First-principles data

When Bi1 Mg2 Mn1 O6 [R3] is calculated with r²SCAN+U, the mean atoms-in-molecules (AIM) charge on Bi is 2.15 e, the mean atoms-in-molecules (AIM) charge on Mg is 1.75 e, the mean atoms-in-molecules (AIM) charge on Mn is 2.01 e and the mean atoms-in-molecules (AIM) charge on O is -1.28 e.